r²SCAN+rVV10 gives monoclinic C8H14CuN4O8 in #14 an E_hull of 171 meV/atom, a cohesive energy of 4.59 eV/atom and a theoretical density of 1.91 g cm⁻³. r²SCAN+U gives monoclinic Cl2 Cs2 I4 Pu1 in #12 an E_hull of 43 meV/atom and a theoretical density of 4.64 g cm⁻³.